PET-MAD-S 1.6 (machine-learned potential) predicts that InBSb$_2$ (P3m1) has a unit cell volume of 102.1 Å³, a number of atoms in the cell of 4 and a volume per atom of 25.54 Å³.

r2SCANh predicts that AcBiO3 (P21/c) has a unit cell volume (Z = 4) of 346.4 Å³.

GFN1-xTB (tight binding) predicts that Chevrel-phase Mo$_6$SnS$_8$ has a unit cell volume (hexagonal axes, Z = 3) of 843.4 Å³ and a volume per atom of 18.74 Å³.

DFT (PBEsol) predicts that cubic barium tin oxide has a unit cell volume (Z = 1) of 70.70 Å³ and a volume per atom of 14.14 Å³.

r2SCAN+D3(BJ) gives HfZrTiTe$_6$ (P3m1) a unit cell volume of 264.6 Å³ and a number of formula units Z of 1.

r2SCAN+rVV10 gives BC$_9$N$_2$ (Pm) a unit cell volume of 216.7 Å³ and a number of formula units Z of 2.

r2SCAN+rVV10 predicts that ZrHfO$_4$ (I$\bar{4}$m2) has a unit cell volume of 168.3 Å³ and a number of formula units Z of 2.

SevenNet-0+D3(BJ) (machine-learned potential) gives CSe2 (Pnma) (remark: doubtful: it relaxed to a cell whose proportions differ from the given one's by over 8%) a unit cell volume (Z = 4) of 361.8 Å³ and a volume per atom of 30.15 Å³.

PET-OMAD-S+D3(BJ) (machine-learned potential) predicts that Mg2LaZnSb3 (P63/mmc) has a unit cell volume of 393.8 Å³ and a number of atoms in the cell of 14.

BEEF-vdW gives NbNi (P4/mmm) a unit cell volume (Z = 1) of 28.84 Å³.

MACE-MPA-0 (machine-learned potential) predicts that CoCu (P6$_3$/mmc) has a unit cell volume of 45.91 Å³ and a number of atoms in the cell of 4.

r2SCAN+U gives LiZnFeV$_2$O$_8$ (Cm) a unit cell volume of 295.1 Å³ and a number of formula units Z of 2.